monoclinic C10H14CoN2O10P2 (P2_1/c) by r²SCAN+rVV10 -> nearest neighbours (H–O) 0.98 Å, nearest neighbours (H–C) 1.08 Å, nearest neighbours (N–O) 1.32 Å, nearest neighbours (N–C) 1.35 Å, nearest neighbours (P–O) 1.49 Å, nearest neighbours (Co–O) 2.07 Å
MgPd2ZnGa (P21/m) by r²SCAN -> nearest neighbours (Zn–Ga) 2.54 Å, nearest neighbours (Pd–Ga) 2.58 Å, nearest neighbours (Mg–Pd) 2.62 Å
Ba2GaNbO6 (Fm-3m) by r²SCAN -> nearest neighbours (Nb–O) 2.00 Å, nearest neighbours (Ga–O) 2.03 Å, nearest neighbours (Ba–O) 2.85 Å
rhombohedral Mn3VI8 (R-3m) by r²SCAN+U+rVV10 -> nearest neighbours (V–I) 2.87 Å, nearest neighbours (Mn–I) 2.91 Å
triclinic Zr7O8N4 (P1) by r²SCAN -> nearest neighbours (Zr–O) 2.07 Å, nearest neighbours (Zr–N) 2.08 Å
trigonal TlCaScCl6 (P-31c) by r²SCAN+rVV10 -> nearest neighbours (Sc–Cl) 2.50 Å, nearest neighbours (Ca–Cl) 2.72 Å, nearest neighbours (Tl–Cl) 3.15 Å
hexagonal V4ZnInC2 (P-6m2) by r²SCAN -> nearest neighbours (V–C) 2.01 Å, nearest neighbours (V–Zn) 2.73 Å, nearest neighbours (V–In) 2.91 Å
hexagonal SrGaSi (P6_3/mmc) by r²SCAN -> nearest neighbours (Ga–Si) 2.41 Å, nearest neighbours (Sr–Ga) 3.33 Å, nearest neighbours (Sr–Si) 3.34 Å
cubic YAgAuIn (F-43m) by r²SCAN -> nearest neighbours (Ag–In) 3.01 Å, nearest neighbours (Au–In) 3.01 Å, nearest neighbours (Y–Ag) 3.01 Å
orthorhombic TiNbGa2 (Amm2) by r²SCAN -> nearest neighbours (Ga–Ga) 2.46 Å, nearest neighbours (Ti–Ga) 2.62 Å, nearest neighbours (Nb–Ga) 2.64 Å
monoclinic Ba2AcAg5Se6 (C2/m) by r²SCAN+rVV10 -> nearest neighbours (Ag–Se) 2.53 Å, nearest neighbours (Ac–Se) 3.07 Å, nearest neighbours (Ba–Se) 3.31 Å
cubic RuRhCuSi (F-43m) by r²SCAN -> nearest neighbours (Rh–Cu) 2.53 Å, nearest neighbours (Ru–Cu) 2.53 Å, nearest neighbours (Ru–Si) 2.53 Å
V2MoCr2 (R-3m) by r²SCAN -> nearest neighbours (Cr–Cr) 2.47 Å, nearest neighbours (V–Cr) 2.54 Å, nearest neighbours (V–Mo) 2.58 Å
Ba3SrF8 (I4/mmm) by r²SCAN -> nearest neighbours (Sr–F) 2.55 Å, nearest neighbours (Ba–F) 2.67 Å
monoclinic Sr2InRuO6 (P2_1/c) by r²SCAN -> nearest neighbours (Ru–O) 1.95 Å, nearest neighbours (In–O) 2.14 Å, nearest neighbours (Sr–O) 2.51 Å
tetragonal Sr2AgAl7 (P4mm) by r²SCAN -> nearest neighbours (Ag–Al) 2.64 Å, nearest neighbours (Al–Al) 2.65 Å, nearest neighbours (Sr–Al) 3.32 Å